r²SCAN gives intermetallic BaZn₂ in P6/mmm a volumetric mass density of 5.26 g/cm³, a cohesive energy (E_coh) of 1.86 eV per atom and a density of states at the Fermi level of 0.69 per eV per atom.